DFT results

v2-sregTM run on NbW3S6Se2 (space group Imm2), neutral W vacancy (next to 3 S and 3 Se), 24-atom cell finished: density of states within about 0.4 eV of the Fermi level = 0.378 states/eV per atom